CaLa2Se4 (I-42d, tetragonal), (100) face, terminated by a half layer of Se, with 2 Ca beneath, from the bulk band edges
functional: HSE06
conduction band minimum below the vacuum level: 2.59 eV

zinc monosulfide (P3m1, trigonal)
functional: r²SCAN
electron effective mass for density of states calculations: 0.20 m_0
effective density of states in the conduction band at 300 K: 2.3e+18 cm^-3
gap to the next-higher conduction band: 0.02 eV
m_h: 1.4 m_0
valence-band density-of-states effective mass: 1.9 m_0
VB effective density of states at 300 K: 6.6e+19 cm^-3
measured: ZnS (phase not stated): hole mass = 0.59 m_e

interface between C49-TiSi2 and ZnS(001)
functional: r2SCAN with HSE06 band edges
remark: this method failed a lab check: a barrier's change between two contacts on one III–V crystal; this method failed a lab check: a barrier's change between two nitrides or other such compounds on Si or Ge
n-type SBH: 1.30 eV
p-type SBH: 2.06 eV

Nb3Ru (P4/mmm, tetragonal)
functional: r²SCAN
volume-normalized absorption cross section of a small nanosphere in water (400–700 nm): 10 μm²/μm³
volume-normalized absorption cross section of a small nanosphere in water (700–1350 nm): 2.8 μm²/μm³

CuCo(PO4)2 (P2_1/m, monoclinic), (001) face, O-terminated, with P beneath, from the bulk band edges
functional: r²SCAN
remark: The electron affinity lies outside the usual range, so it may be wrong
conduction band minimum below the vacuum level: 9.08 eV

CuZn2GaS4 (I-42m)
functional: TM
computed smallest valence-to-conduction band gap at the same k-point: 1.479 eV

CaThBr6 (Pmma, orthorhombic)
functional: r2SCAN+rVV10
computed E_g (direct): 2.60 eV
computed SOC-corrected band gap: 2.51 eV

MnP2O7 (P-1, triclinic)
functional: r2SCAN+U
CBM effective mass: 6.10 m_0

Fr3AlGe2O7 (C2/c, monoclinic)
functional: r²SCAN
unsigned quadrupole coupling constant (QCC) of Ge: 42.1 MHz
position of the highest-frequency peak in the germanium NQR spectrum: 6.84 MHz

RaSrCuO3 (C2/m)
functional: r²SCAN
mean-field critical temperature: 439 K
Curie–Weiss temperature: -317 K
magnon band width: 493 meV
highest magnon speed: 300 km/s

K2IrCl2Br4 (C2/m, monoclinic), (001) face, 17.5 Å film
functional: TASK
N(E) within ~0.2 eV of E_F: 0.576 states/eV per atom
spin polarisation in the vicinity of the Fermi level: -97.14 %
maximum local spin moment: 0.674 μ_B

InNbF6 (Fm-3m)
functional: r²SCAN
average In Bader charge: 1.01 e
average Nb Bader charge: 3.17 e
average F Bader charge: -0.70 e

CaGdCoNi3 (R3m, rhombohedral)
functional: PBEsol
phonon-limited electrical resistivity at 300 K in the lowest-resistivity direction: 39.23 μΩ·cm
mean spin polarisation of the phonon-limited current: 16 %
magnitude of the mean phonon-limited current spin polarization: 16 %
maximum current spin polarization in any direction (electron–phonon scattering only): 19 %

Sc2ZrNiIr2Al3 (Amm2, orthorhombic)
functional: r²SCAN
average Sc Bader charge: 1.60 e
average Zr Bader charge: 1.64 e
average Ni Bader charge: -3.09 e
average Ir Bader charge: -2.94 e
average Al Bader charge: 1.38 e

SrZn2Sb2 (P4/nmm), (100) surface
functional: r2SCAN+rVV10
work function φ: 4.01 eV

KCu2NbSe4 (Ama2, orthorhombic)
functional: r2SCAN+rVV10
elastic modulus c11: 47.5 GPa
elastic modulus c12: 14.7 GPa
elastic modulus c13: 12.7 GPa
elastic modulus c22: 39.7 GPa
elastic modulus c23: 15.8 GPa
elastic modulus c33: 79.7 GPa